DFT results

formula, symmetry, method, remark, result
Tb4Bi3, I-43d, r²SCAN+rVV10, 4f levels left out, density of states at the Fermi energy including spin-orbit interaction 0.59 per eV per atom
BaNi2Bi2, I4/mmm, r2SCAN, -, density of states at the Fermi energy including spin-orbit interaction 0.58 per eV per atom
ScTa4Fe5, P4/mmm, r2SCAN, -, density of states at the Fermi energy including spin-orbit interaction 0.69 per eV per atom; cohesive energy E_c including the spin-orbit interaction 5.76 eV per atom
MgPt6In, P4/mmm, r2SCAN, -, density of states at the Fermi energy including spin-orbit interaction 0.78 per eV per atom
Ca6GaSb2, P-62m, r²SCAN+rVV10, -, density of states at the Fermi energy including spin-orbit interaction 0.27 per eV per atom
MnP-type ZrTe, Pnma, r2SCAN, -, density of states at the Fermi energy including spin-orbit interaction 0.38 per eV per atom
Ta3Ru5B2, P4/mbm, r2SCAN, -, density of states at the Fermi energy including spin-orbit interaction 0.12 per eV per atom; cohesive energy E_c including the spin-orbit interaction 7.13 eV per atom
Ni6Ir2Ge, P-1, r2SCAN, -, density of states at the Fermi energy including spin-orbit interaction 1.06 per eV per atom
Ta5Nb2, I4/mmm, r2SCAN, -, density of states at the Fermi energy including spin-orbit interaction 1.31 per eV per atom; cohesive energy E_c including the spin-orbit interaction 7.19 eV per atom
WMo4, C2/m, r2SCAN, -, density of states at the Fermi energy including spin-orbit interaction 0.51 per eV per atom
SrAu3Ga, I4mm, r2SCAN, -, density of states at the Fermi energy including spin-orbit interaction 0.42 per eV per atom
La4BiSeS2, P2/m, r²SCAN+rVV10, -, density of states at the Fermi energy including spin-orbit interaction 0.46 per eV per atom
Y2CuAuAl6, P4mm, r2SCAN, -, density of states at the Fermi energy including spin-orbit interaction 0.24 per eV per atom
Ca2IrZn2, Immm, r2SCAN, -, density of states at the Fermi energy including spin-orbit interaction 0.47 per eV per atom; cohesive energy E_c including the spin-orbit interaction 3.09 eV per atom
CaLaPtGa, Amm2, r2SCAN, -, density of states at the Fermi energy including spin-orbit interaction 0.74 per eV per atom
ScZr5Ir6, C2/m, r2SCAN, -, density of states at the Fermi energy including spin-orbit interaction 0.61 per eV per atom; cohesive energy E_c including the spin-orbit interaction 6.77 eV per atom
Mg9InBi2, P4/mmm, r2SCAN, -, density of states at the Fermi energy including spin-orbit interaction 0.33 per eV per atom
LaMgAu4In2, R-3m, r2SCAN, -, density of states at the Fermi energy including spin-orbit interaction 0.37 per eV per atom
YIrGa6, P4/mmm, r2SCAN, -, density of states at the Fermi energy including spin-orbit interaction 0.30 per eV per atom
Cu3AuGe, Cmcm, r2SCAN, -, density of states at the Fermi energy including spin-orbit interaction 0.27 per eV per atom
CrRhIr6, P4/mmm, r2SCAN, -, density of states at the Fermi energy including spin-orbit interaction 0.78 per eV per atom; cohesive energy E_c including the spin-orbit interaction 6.01 eV per atom
MnPd8Sn2, Immm, r2SCAN, -, density of states at the Fermi energy including spin-orbit interaction 0.34 per eV per atom
Hf2Ti3Fe2, C2/m, r2SCAN, -, density of states at the Fermi energy including spin-orbit interaction 1.01 per eV per atom; cohesive energy E_c including the spin-orbit interaction 5.07 eV per atom
Au3ZnGa2, Pmmn, r2SCAN, -, density of states at the Fermi energy including spin-orbit interaction 0.20 per eV per atom